DFT results

Cs2CuPdO4 (space group Amm2, orthorhombic) / r²SCAN+U / 2p-projected electron count per O site in the occupied bands 5.0 / EF-referenced center of mass of the occupied O 2p partial DOS -2.90 eV
LiNpO2(PO4) (space group P-1, triclinic) / r²SCAN+U / 2p-projected electron count per O site in the occupied bands 4.7 / DOS-weighted average of E − E_VBM over occupied O 2p states -2.63 eV
Ag2HgGeTeSe3 (space group Cm, monoclinic) / r²SCAN+rVV10 / 4p-projected electron count per Ge site in the occupied bands 2.3 / 5s-projected electron count per Te site in the occupied bands 1.8 / EF-referenced center of mass of the occupied Te 5s partial DOS -11.46 eV / 5p-projected electron count per Te site in the occupied bands 4.5 / EF-referenced center of mass of the occupied Te 5p partial DOS -2.78 eV / 4p-projected electron count per Se site in the occupied bands 4.7
PbC12N4H10Cl2 (space group P-1, triclinic) / r²SCAN+rVV10 / 2p-projected electron count per N site in the occupied bands 3.4 / DOS-weighted average of E − E_VBM over occupied N 2p states -4.09 eV / 1s-projected electron count per H site in the occupied bands 0.7 / DOS-weighted average of E − E_VBM over occupied H 1s states -6.18 eV / 3p-projected electron count per Cl site in the occupied bands 5.5 / DOS-weighted average of E − E_VBM over occupied Cl 3p states -1.82 eV
IrTaO4 (space group I41md, tetragonal) / r²SCAN / 5d-projected electron count per Ir site in the occupied bands 7.0 / DOS-weighted average of E − E_VBM over occupied Ir 5d states -3.15 eV / 5d-projected electron count per Ta site in the occupied bands 2.4 / DOS-weighted average of E − E_VBM over occupied Ta 5d states -6.09 eV / 2p-projected electron count per O site in the occupied bands 4.9 / DOS-weighted average of E − E_VBM over occupied O 2p states -5.49 eV
Ta3CoN (space group P-1, triclinic) / r²SCAN / 5d-projected electron count per Ta site in the occupied bands 3.8 / EF-referenced center of mass of the occupied Ta 5d partial DOS -3.00 eV / 3d-projected electron count per Co site in the occupied bands 7.8 / EF-referenced center of mass of the occupied Co 3d partial DOS -2.39 eV / 2p-projected electron count per N site in the occupied bands 4.1 / EF-referenced center of mass of the occupied N 2p partial DOS -6.52 eV
Cs3Rb(SeO3)2 (space group P-3m1, trigonal) / r²SCAN+rVV10 / 5p-projected electron count per Cs site in the occupied bands 5.9 / DOS-weighted average of E − E_VBM over occupied Cs 5p states -6.82 eV / 4p-projected electron count per Rb site in the occupied bands 5.9 / DOS-weighted average of E − E_VBM over occupied Rb 4p states -9.01 eV / 4p-projected electron count per Se site in the occupied bands 2.2 / DOS-weighted average of E − E_VBM over occupied Se 4p states -4.33 eV
BaPd3Sn2 (space group P6/mmm, hexagonal) / r²SCAN / 5p-projected electron count per Ba site in the occupied bands 6.0 / EF-referenced center of mass of the occupied Ba 5p partial DOS -14.21 eV / 4d-projected electron count per Pd site in the occupied bands 9.4 / EF-referenced center of mass of the occupied Pd 4d partial DOS -3.29 eV / 5s-projected electron count per Sn site in the occupied bands 1.5 / EF-referenced center of mass of the occupied Sn 5s partial DOS -8.07 eV
Ni3Sn2Se2 (space group R-3m, rhombohedral) / r²SCAN / 3d-projected electron count per Ni site in the occupied bands 8.9 / EF-referenced center of mass of the occupied Ni 3d partial DOS -1.99 eV / 5s-projected electron count per Sn site in the occupied bands 1.7 / EF-referenced center of mass of the occupied Sn 5s partial DOS -7.29 eV / 5p-projected electron count per Sn site in the occupied bands 2.4 / EF-referenced center of mass of the occupied Sn 5p partial DOS -3.78 eV
Y2Rh3Zn (space group P63/mmc) / r²SCAN / 4d-projected electron count per Y site in the occupied bands 2.1 / EF-referenced center of mass of the occupied Y 4d partial DOS -2.22 eV / 4d-projected electron count per Rh site in the occupied bands 8.4 / EF-referenced center of mass of the occupied Rh 4d partial DOS -2.21 eV / 3d-projected electron count per Zn site in the occupied bands 9.9 / EF-referenced center of mass of the occupied Zn 3d partial DOS -7.06 eV
Ba2Cu2Te4O11Br2 (space group P-1, triclinic) / r²SCAN+U / 5p-projected electron count per Ba site in the occupied bands 6.0 / DOS-weighted average of E − E_VBM over occupied Ba 5p states -11.10 eV / 3d-projected electron count per Cu site in the occupied bands 9.2 / DOS-weighted average of E − E_VBM over occupied Cu 3d states -3.95 eV / 5s-projected electron count per Te site in the occupied bands 1.3 / DOS-weighted average of E − E_VBM over occupied Te 5s states -8.76 eV
YNiPt (space group Imma, orthorhombic) / r²SCAN / 4d-projected electron count per Y site in the occupied bands 2.2 / EF-referenced center of mass of the occupied Y 4d partial DOS -2.94 eV / 3d-projected electron count per Ni site in the occupied bands 8.8 / EF-referenced center of mass of the occupied Ni 3d partial DOS -1.68 eV / 5d-projected electron count per Pt site in the occupied bands 8.9 / EF-referenced center of mass of the occupied Pt 5d partial DOS -3.94 eV